| compound | symmetry | case | functional | remark | result |
|---|---|---|---|---|---|
| CoRh6Zn | C2/m | - | r2SCAN meta-GGA | - | worst-axis resistivity scaling figure of merit ρ0 × λ 19.7 ×10⁻¹⁶ Ω m² |
| Cs5AuBi2 | R-3m, #166 | - | r²SCAN+rVV10 | - | convex hull distance ΔE_hull 0.0 meV/atom; E_coh 2.16 eV atom⁻¹; D_calc 5.77 g/cc; SOC-corrected formation energy -0.543 eV atom⁻¹ |
| crystalline Hf3Zr on amorphous Al2O3, interfacial oxygen 7 nm⁻² | - | - | r2SCAN meta-GGA | a learned potential made the glass | metal work function after separation from the dielectric 3.881 eV; unrelaxed W_sep 2.353 J/m² |
| RbUPuO6 | C2/m, #12 | - | r2SCAN meta-GGA | - | electron DOS mass mde 13 m₀; effective density of states in the conduction band at 300 K 1.2e+21 cm^-3; CB1–CB2 separation within the CBM spin channel 0.00 eV; absolute energy difference between the majority- and minority-spin conduction band edges 0.32 eV; hole effective mass mh* 5.7 m₀; DOS effective mass m*_DOS (holes) 4.9 m₀ |
| CdP2O6 | Pbca, #61 | - | r2SCAN meta-GGA | - | electron DOS mass mde 0.53 m₀; effective density of states in the conduction band at 300 K 9.7e+18 cm^-3; E_CB2 − E_CB1 0.58 eV; hole effective mass mh* 5.0 m₀; DOS effective mass m*_DOS (holes) 4.1 m₀; effective valence band density of states (300 K) 2.1e+20 cm^-3 |
| Ba3(BO3)As | P63/mmc, #194 | - | r2SCAN meta-GGA | - | rms deviation of boron atoms from their equilibrium positions along one axis at 0 K 5.5 pm; rms deviation of boron atoms from their equilibrium positions along one axis at 300 K 8.6 pm; rms deviation of oxygen atoms from their equilibrium positions along one axis at 0 K 6.3 pm; rms deviation of oxygen atoms from their equilibrium positions along one axis at 300 K 10.3 pm; rms deviation of arsenic atoms from their equilibrium positions along one axis at 0 K 4.8 pm; rms deviation of arsenic atoms from their equilibrium positions along one axis at 300 K 10.7 pm |
| TaCr2 | Fd-3m, #227 | -2% [111] uniaxial strain | DFT (PBEsol) | without LO-TO splitting | highest optical phonon frequency at Γ 426 cm^-1 |
| CrP2O7 | P21 | - | r²SCAN+U | - | magnetization 0.19 T |
| ScRh2Si | Cmcm, #63 | - | r2SCAN meta-GGA | - | interband imaginary permittivity ε″ at 3 eV 14; interband imaginary permittivity ε″ at 5 eV 12 |
| K3ScCl6 | R-3, #148 | +1.6% [0001] uniaxial strain | HSE06 hybrid DFT | - | calculated direct gap Eg,dir 5.879 eV; strain energy Es 0.452 meV/atom; uniaxial stress (tension positive) 0.289 GPa |
| FeZr6Cl15 | Im-3m | - | r²SCAN+rVV10 | - | EFG tensor eigenvalue Vzz for Fe 12.9 ×10²¹ V/m²; Fe-site field-gradient asymmetry parameter 0.00; EFG tensor eigenvalue Vzz for Zr -5.83 ×10²¹ V/m²; Zr-site field-gradient asymmetry parameter 0.09; Zr NQCC (absolute value) 24.8 MHz; highest ν_NQR(Zr) 7.43 MHz |
| Zn4B6O12S | I-43m, #217 | - | r2SCAN meta-GGA | - | average linear coefficient of thermal expansion (CTE) at 100 K 0.6 ppm/K; average linear coefficient of thermal expansion (CTE) at 200 K 1.9 ppm/K; average linear coefficient of thermal expansion (CTE) at 300 K 3.2 ppm/K; average linear coefficient of thermal expansion (CTE) at 400 K 4.2 ppm/K; average linear coefficient of thermal expansion (CTE) at 500 K 4.9 ppm/K; average linear coefficient of thermal expansion (CTE) at 700 K 5.6 ppm/K |